| crystal | space group | case | theory | remark | result |
|---|---|---|---|---|---|
| alpha-quartz SiO2 | P3221 | S on O's site next to interstitial F | HSE | S_O–F_i(+3) can rearrange into a lower defect; S_O–F_i(+3) may not be converged; the host may rearrange around S_O–F_i(+3); S_O(+2) may not be converged; the host may rearrange around S_O(+2); F_i(+1) can rearrange into a lower defect; F_i can rearrange into a lower defect | binding energy of the complex (Fermi energy at the valence band edge, positive = bound) 2.18 eV |
| monoclinic zirconium dioxide | - | O–Hf complex (O_i–Hf_Zr) | PBE0 | - | binding energy of the complex (Hf_Zr^{0} + O_i^{2+} ⇌ (Hf_Zr–O_i)^{2+}, positive = bound) 0.00 eV; binding energy of the complex (Hf_Zr^{0} + O_i^{0} ⇌ (Hf_Zr–O_i)^{0}, positive = bound) -0.04 eV; binding energy of the complex (Hf_Zr^{0} + O_i^{2-} ⇌ (Hf_Zr–O_i)^{2-}, positive = bound) 0.00 eV |
| GaN (gallium nitride) | - | vacancy–Zn complex (V_Ga–Zn_Ga) | r²SCAN | Zn_Ga–v_Ga(-4) may not be converged; Zn_Ga–v_Ga can rearrange into a lower defect | binding energy of the complex (Zn_Ga^{-} + V_Ga^{3-} ⇌ (Zn_Ga–V_Ga)^{4-}, positive = bound) -1.44 eV |
| AlN (aluminum nitride) | - | vacancy–C complex (V_N–C_N) | r²SCAN | - | binding energy of the complex (C_N^{0} + V_N^{3+} ⇌ (C_N–V_N)^{3+}, positive = bound) 0.42 eV; binding energy of the complex (C_N^{0} + V_N^{2+} ⇌ (C_N–V_N)^{2+}, positive = bound) 0.92 eV; binding energy of the complex (C_N^{0} + V_N^{+} ⇌ (C_N–V_N)^{+}, positive = bound) 0.56 eV; binding energy of the complex (C_N^{-} + V_N^{+} ⇌ (C_N–V_N)^{0}, positive = bound) 0.78 eV; binding energy of the complex (C_N^{-} + V_N^{0} ⇌ (C_N–V_N)^{-}, positive = bound) 0.33 eV; binding energy of the complex (C_N^{-} + V_N^{-} ⇌ (C_N–V_N)^{2-}, positive = bound) -0.10 eV |